- Nb2Se9 (P-1): r2SCAN+rVV10 conventional cell volume 571.1 Å³, number of atoms in the cell 22
- Ba₂Sc₂P₂N (I4/mmm): r2SCAN (remark: doubtful: it relaxed to a cell whose proportions differ from the given one's by over 8%) volume of the conventional unit cell (14 atoms) 402.3 Å³
- TiRu₆Al₅ (Cmmm): r2SCAN unit cell volume 323.1 Å³, number of atoms in the cell 24
- ordered In₀.₆₂₅Ga₀.₃₇₅P (R3m): PBEsol unit-cell volume (hexagonal axes) 1123 Å³, number of atoms in the cell 48
- gamma-trisilicon tetranitride (Fd3̄m): PBE conventional cell volume (Z = 8) 472.3 Å³
- Rb2CuAuI6 (I4/mmm): HSE06 conventional cell volume 835.1 Å³, number of formula units Z 2
- Ca₂Ag₅Zn₅ (Pmmm): r2SCAN+rVV10 unit cell volume (Z = 1) 221.8 Å³
- TlInGaPb3 (P4/nmm): r2SCAN cell volume V 337.9 Å³, number of atoms in the cell 12
- CaCdF₄ (P4/mmm): PET-MAD-S 1.6 (machine-learned potential) volume of the conventional unit cell (Z = 1) 79.38 Å³
- ZnNi3O6 (R3): r2SCAN+U cell volume (hexagonal axes, Z = 3) 276.6 Å³
- Cu₂TiBr₆ (C2/m): r2SCAN+rVV10 cell volume (Z = 2) 471.4 Å³
- InVO₃ (Cc): r2SCAN+U volume of the unit cell (20 atoms) 226.8 Å³, volume per atom 11.34 Å³
- Ga2AlAs3 (Cm): PET-OMat-S+D3(BJ) (machine-learned potential) unit cell volume (24 atoms) 549.3 Å³
- Cs₂CdSnO₄ (I4̄): r2SCAN unit cell volume 338.9 Å³, number of atoms in the cell 16
- CoNiSn₄ (P4/mmm): HISS conventional cell volume 113.6 Å³, number of formula units Z 1
- MgCdSnS3 (P3m1): LDA unit-cell volume (6 atoms) 120.8 Å³